Mg2Cr3O8 in P63mc; r2SCAN+U; volume of the unit cell (26 atoms): 270.1 Å³; volume per atom: 10.39 Å³
TiNb₂WP₄ in Pmm2, #25; optB86b-vdW; volume of the unit cell (Z = 1): 122.4 Å³; volume per atom: 15.30 Å³
WAg in Pmma, #51; PBE; volume of the unit cell (4 atoms): 66.42 Å³
hexagonal close-packed aluminum; optB88-vdW; volume of the unit cell: 33.91 Å³; number of atoms in the cell: 2; volume per atom: 16.96 Å³
Cs₂TlInBr₄ in P2/m, #10; PBEsol; volume of the unit cell (8 atoms): 322.4 Å³
MgHgZn₂Se₄ in I-42m, #121; r2SCAN+rVV10; volume of the unit cell: 397.0 Å³; number of formula units Z: 2; volume per atom: 24.81 Å³
R-niobia; PBE; volume of the unit cell: 201.6 Å³; number of atoms in the cell: 14
BaAlGeH in P3m1, #156; PBE; volume of the unit cell: 86.98 Å³; number of formula units Z: 1
Ca₂LaNbO₆ in C2/m, #12; PBEsol; volume of the unit cell: 280.8 Å³; number of formula units Z: 2; volume per atom: 14.04 Å³
C₁₀H₁₆N₂O₃S₄ in C2/c, #15; rVV10; volume of the unit cell (Z = 4): 1433 Å³
La₃Ga₆SiGe₅ in R3, #146; r²SCAN; volume of the unit cell (hexagonal axes, Z = 3): 1019 Å³
ScAlO3 in Cm; PBE; volume of the unit cell: 229.4 Å³; number of formula units Z: 4; volume per atom: 11.47 Å³
ThIrPtSi₂ in P4/nmm, #129; r²SCAN; volume of the unit cell (Z = 2): 177.0 Å³; volume per atom: 17.70 Å³
zinc-blende indium(III) phosphide in F-43m, #216; GFN1-xTB (tight binding); volume of the unit cell (8 atoms): 213.3 Å³
TiCrC₂ in R3m, #160; PBEsol; volume of the unit cell (hexagonal axes, Z = 3): 108.4 Å³
Mg₂Ni₃Si in P6₃/mmc, #194; r²SCAN; volume of the unit cell (Z = 2): 154.7 Å³
NaBa₂Cu₃S₅ in C2/m, #12; HSEsol; volume of the unit cell (44 atoms): 911.7 Å³; volume per atom: 20.72 Å³
Sc₃Zr₂N₄ in R-3m, #166; r²SCAN; volume of the unit cell (hexagonal axes): 355.7 Å³; number of atoms in the cell: 27; volume per atom: 13.17 Å³
BaSrMnSnO₆ in P3m1, #156; PBE; volume of the unit cell (10 atoms): 152.9 Å³
KCo₂F₇ in C2/m, #12; r2SCAN+U; volume of the unit cell: 249.8 Å³; number of formula units Z: 2
PbCuScS3 in C2/m; r²SCAN; volume of the unit cell (24 atoms): 515.0 Å³
SnB₂O₃F₂ in P31m, #157; r²SCAN; volume of the unit cell: 83.39 Å³; number of atoms in the cell: 8
Na2ClI in R-3m; MACE-MPA-0 (machine-learned potential); volume of the unit cell (hexagonal axes): 348.2 Å³; number of atoms in the cell: 12; volume per atom: 29.01 Å³
YInAlN3 in Amm2; PET-OMat-S (machine-learned potential); volume of the unit cell (24 atoms): 304.4 Å³; volume per atom: 12.69 Å³